Simulation summary

Task: estimate the r2SCAN meta-GGA result for Pd$_{3}$Pt$_{2}$Zn$_{3}$ (space group Immm).
Answer: reflectance trough wavelength 700 nm and reflectance at the dip 60 %

Task: estimate the r²SCAN+rVV10 result for Y$_{3}$P$_{2}$Te (space group P6$_{3}$/mmc).
Answer: reflectance trough wavelength 650 nm and reflectance at the dip 24 %

Task: estimate the r2SCAN meta-GGA result for ScMg2Cu (space group Cmcm).
Answer: reflectance trough wavelength 390 nm and reflectance at the dip 36 %

Task: estimate the r2SCAN meta-GGA result for Mg$_{3}$Pt$_{2}$Ag (space group P4/mmm).
Answer: reflectance trough wavelength 480 nm and reflectance at the dip 61 %

Q: What does r2SCAN meta-GGA give for V$_{2}$MoRh (space group P4/mmm)?
A: The reflectance trough wavelength is 420 nm and the reflectance at the dip is 59 %.

Task: estimate the r2SCAN meta-GGA result for Sc$_{6}$Ni$_{5}$Pt (space group Cmmm).
Answer: reflectance trough wavelength 540 nm and reflectance at the dip 32 %

Task: estimate the r2SCAN meta-GGA result for TiPd$_{4}$Au$_{4}$ (space group I4/mmm).
Answer: reflectance trough wavelength 520 nm and reflectance at the dip 62 %

Task: estimate the r2SCAN meta-GGA result for Nb3Pd2Cu (space group P4/mmm).
Answer: reflectance trough wavelength 450 nm and reflectance at the dip 49 %

Task: estimate the r2SCAN meta-GGA result for BaPtSnSi$_{2}$ (space group I4mm).
Answer: reflectance trough wavelength 660 nm and reflectance at the dip 46 %

Task: estimate the r2SCAN meta-GGA result for Ti$_{2}$Ta$_{3}$Ge$_{3}$ (space group P6$_{3}$/mcm).
Answer: reflectance trough wavelength 390 nm and reflectance at the dip 41 %

Q: What does r2SCAN meta-GGA give for AgAuNb$_{2}$Se$_{4}$ (space group P-3m1)?
A: The reflectance trough wavelength is 510 nm and the reflectance at the dip is 30 %.

Task: estimate the r2SCAN meta-GGA result for CoPtP (space group P4/nmm).
Answer: reflectance trough wavelength 440 nm and reflectance at the dip 38 %

Q: What does r2SCAN meta-GGA give for Ag$_{8}$Ga$_{2}$Sn (space group Imm2)?
A: The reflectance trough wavelength is 560 nm and the reflectance at the dip is 55 %.

Task: estimate the r2SCAN meta-GGA result for YScMgAg (space group P4mm).
Answer: reflectance trough wavelength 480 nm and reflectance at the dip 45 %

Task: estimate the r2SCAN meta-GGA result for Ag5AsS5 (space group C2/m).
Answer: reflectance trough wavelength 620 nm and reflectance at the dip 29 %

Q: What does r2SCAN meta-GGA give for Ag$_{2}$Au$_{9}$Zn (space group P4/mmm)?
A: The reflectance trough wavelength is 450 nm and the reflectance at the dip is 42 %.

Task: estimate the r²SCAN+rVV10 result for Co$_{2}$PtSe$_{6}$ (space group C2/m).
Answer: reflectance trough wavelength 720 nm and reflectance at the dip 41 %

Task: estimate the r2SCAN meta-GGA result for Sr2Cu4InGe3 (space group P-4m2).
Answer: reflectance trough wavelength 450 nm and reflectance at the dip 31 %

Task: estimate the r2SCAN meta-GGA result for Y$_{6}$Mg$_{23}$S (space group Fm-3m).
Answer: reflectance trough wavelength 700 nm and reflectance at the dip 66 %

Task: estimate the r²SCAN+rVV10 result for La$_{4}$CSb$_{2}$ (space group I4/mmm).
Answer: reflectance trough wavelength 400 nm and reflectance at the dip 33 %

Task: estimate the r2SCAN meta-GGA result for LaMgRh (space group Pnma).
Answer: reflectance trough wavelength 700 nm and reflectance at the dip 49 %

Task: estimate the r2SCAN meta-GGA result for Hf2TiRu (space group P4/mmm).
Answer: reflectance trough wavelength 440 nm and reflectance at the dip 42 %

Task: estimate the r2SCAN meta-GGA result for Zr$_{3}$Ru$_{4}$Zn (space group R-3m).
Answer: reflectance trough wavelength 700 nm and reflectance at the dip 45 %

Q: What does r2SCAN meta-GGA give for Ti$_{6}$MoRu (space group I4/mmm)?
A: The reflectance trough wavelength is 420 nm and the reflectance at the dip is 51 %.